tetragonal magnesium beryllium carbide MgBeC (space group P4/nmm, no. 129) by r2SCAN+rVV10 => net spin moment 0.00 μ_B/atom
orthorhombic K2NaOI (space group Cmcm, no. 63) by r2SCAN+rVV10 => net spin moment 0.00 μ_B/atom
orthorhombic Au2ReBr2Cl4 (space group P21212, no. 18) by r2SCAN+rVV10 => net spin moment 0.00 μ_B/atom
hexagonal cesium potassium selenide CsK3Se (space group P63/mmc, no. 194) by PBE => net spin moment 0.00 μ_B/atom
orthorhombic cesium silver antimonide CsAg4Sb2 (space group Cmmm, no. 65) by r2SCAN => net spin moment 0.00 μ_B/atom
monoclinic niobium selenide NbSe2 (space group C2/m, no. 12) by r2SCAN => net spin moment 0.00 μ_B/atom
LiAlCrVO7 (space group P1) by r2SCAN+U (remark: the magnetic order is undecided) => net spin moment 0.09 μ_B/atom
BaPt5Si (space group P4/mmm) by PBEsol => net spin moment 0.00 μ_B/atom
tetragonal K4Os2TaNbO12 (space group I41/amd, no. 141) by HSE06+D3 => net spin moment 0.00 μ_B/atom
ScHf2S4 (space group Cmmm) by PBEsol => net spin moment 0.00 μ_B/atom
cubic rubidium chromium fluoride Rb2CrF6 (space group Fm-3m, no. 225) by LAK => net spin moment 0.22 μ_B/atom
LiMgBN2 (space group I-4m2) by PBE => net spin moment 0.00 μ_B/atom
monoclinic NaBe2(BO3)F2 (space group C2, no. 5) by r2SCAN => net spin moment 0.00 μ_B/atom
monoclinic Cs3Au3SbAs (space group P21/m, no. 11) by r2SCAN+rVV10 => net spin moment 0.00 μ_B/atom
tetragonal sodium barium copper oxide NaBa2CuO4 (space group I4/mmm, no. 139) by r2SCAN+rVV10 => net spin moment 0.00 μ_B/atom
monoclinic tungsten molybdenum selenide WMo2Se6 (space group Cm, no. 8) by r2SCAN+D4 => net spin moment 0.00 μ_B/atom
trigonal potassium barium copper arsenide KBaCu2As2 (space group P-3m1, no. 164) by r2SCAN => net spin moment 0.00 μ_B/atom
trigonal Si3As2PCl3 (space group P31m, no. 157) by r2SCAN+rVV10 => net spin moment 0.00 μ_B/atom
orthorhombic Mg3Pd2Pt intermetallic (space group Cmmm, no. 65) by r2SCAN => net spin moment 0.00 μ_B/atom
tetragonal FeCo2CSn (space group P4/mmm, no. 123) by r2SCAN => net spin moment 0.65 μ_B/atom
pyrite-type IrTe2 by PBE => net spin moment 0.00 μ_B/atom
cubic yttrium thallium nitride Y3TlN (space group Pm-3m, no. 221) by PBE => net spin moment 0.00 μ_B/atom
NaGaTe2 (space group I4/mcm) by PBE => net spin moment 0.00 μ_B/atom
Cs2Tl3I7 (space group Amm2) by r2SCAN+rVV10 => net spin moment 0.00 μ_B/atom
cubic magnesium nickel germanide MgNiGe (space group F-43m, no. 216) by r2SCAN => net spin moment 0.00 μ_B/atom
GdCoO2 (space group R-3m) by PBE => net spin moment 0.00 μ_B/atom
LiCoAlSi (space group F-43m) by r2SCAN => net spin moment 0.00 μ_B/atom
tetragonal Ag3CrO4Cl (space group P4/nmm, no. 129) by r2SCAN+rVV10 => net spin moment 0.00 μ_B/atom
hexagonal thallium tantalum selenide Tl3TaSe2 (space group P-6m2, no. 187) by r2SCAN+rVV10 => net spin moment 0.00 μ_B/atom
K2ZnNiF6 (space group P4/mmm) by r2SCAN+U => net spin moment 0.00 μ_B/atom
orthorhombic sodium magnesium tin antimonide Na5MgSnSb (space group Pmmn, no. 59) by r2SCAN+rVV10 => net spin moment 0.00 μ_B/atom
triclinic Bi(BF4)F2 (space group P-1, no. 2) by r2SCAN+rVV10 => net spin moment 0.00 μ_B/atom